| Crystal | Symmetry | Theory | Result |
|---|---|---|---|
| MgCu2GeO4 | I-4 | r²SCAN | unit cell volume (16 atoms) 188.9 Å³; volume per atom 11.80 Å³ |
| LaIrSi3 | I4mm | PBE | unit cell volume (Z = 2) 182.8 Å³ |